First-principles data

Task: estimate the r²SCAN result for Dy3Ag4Sn4 (Immm).
Answer: conventional cell volume (Z = 2) 506.9 Å³

Task: estimate the PET-MAD-S 1.6+D3(BJ) (machine-learned potential) result for CaIn2Te3S (C2).
Answer: conventional cell volume (Z = 2) 434.7 Å³

Q: What does PET-OMAD-S (machine-learned potential) give for rock-salt YSb (Fm-3m)?
A: The conventional cell volume is 228.6 Å³ and the number of formula units Z is 4.

Task: estimate the r²SCAN result for Sr2Ag3Ga (Pmm2).
Answer: conventional cell volume (Z = 1) 157.5 Å³ and volume per atom 26.25 Å³

Q: What does GGA-PBEsol give for Ca2LaPt2PdPb3 (Amm2)?
A: The conventional cell volume (Z = 2) is 418.6 Å³.

Task: estimate the r²SCAN result for NbON (P21/m).
Answer: conventional cell volume 64.80 Å³ and number of atoms in the cell 6

Task: estimate the SevenNet-l3i5 (machine-learned potential) result for Cs6AgAuO2 (P-6m2).
Answer: conventional cell volume 405.5 Å³, number of formula units Z 1 and volume per atom 40.55 Å³

Q: What does PET-OMat-S+D3(BJ) (machine-learned potential) give for InSe (Cm)?
A: The conventional cell volume (8 atoms) is 234.4 Å³ and the volume per atom is 29.29 Å³.

Task: estimate the r²SCAN result for In2BiSbSe4 (P2/m).
Answer: conventional cell volume (8 atoms) 223.3 Å³ and volume per atom 27.91 Å³

Q: What does GGA-PBEsol give for Y8AlSb3Te4 (R-3m)?
A: The conventional cell volume (hexagonal axes) is 1357 Å³ and the number of atoms in the cell is 48.

Q: What does r²SCAN give for CdGa6GeAs8 (P-42m)?
A: The conventional cell volume is 373.9 Å³ and the number of formula units Z is 1.

Q: What does r²SCAN give for Zr2CrIn (P4/mmm)?
A: The conventional cell volume (Z = 1) is 79.40 Å³.

Task: estimate the HSE06+D3 result for CSe2 (P42/mnm).
Answer: conventional cell volume 214.0 Å³ and number of formula units Z 2

Q: What does r²SCAN give for ordered In0.8Ga0.2As0.8P0.2 (R3m)?
A: The conventional cell volume (hexagonal axes, 30 atoms) is 805.0 Å³.

Task: estimate the rev-vdW-DF2 result for CrB-type NbB (Cmcm).
Answer: conventional cell volume (Z = 4) 91.98 Å³

Q: What does r²SCAN give for wurtzite AlN (P63mc)?
A: The conventional cell volume is 41.60 Å³ and the number of formula units Z is 2.

Task: estimate the r²SCAN result for Li2MnN2 (P42/nmc).
Answer: conventional cell volume 95.30 Å³ and number of atoms in the cell 10

Task: estimate the OFR2 result for Ti3RePt2 (P4/mmm).
Answer: conventional cell volume 91.26 Å³ and number of formula units Z 1

Q: What does r2SCAN+U give for Li3Mg5Ti14Si2O32 (P1)?
A: The conventional cell volume (56 atoms) is 605.9 Å³.

Q: What does PET-OMat-S (machine-learned potential) give for Hf3CN2 (Fmmm)?
A: The conventional cell volume (24 atoms) is 287.2 Å³.

Task: estimate the r2SCAN+U result for Sr2ZnMoO6 (P21/c).
Answer: conventional cell volume (Z = 2) 248.6 Å³ and volume per atom 12.43 Å³

Task: estimate the PET-OMAD-S (machine-learned potential) result for HfTaMo2Ge2 (P4mm).
Answer: conventional cell volume 98.34 Å³ and number of formula units Z 1

Q: What does r²SCAN give for Mg5Nb4O15 (P-3c1)?
A: The conventional cell volume (48 atoms) is 532.8 Å³.

Q: What does HSE give for Mg3Ga2O6 (R3m)?
A: The conventional cell volume (hexagonal axes, 33 atoms) is 364.0 Å³.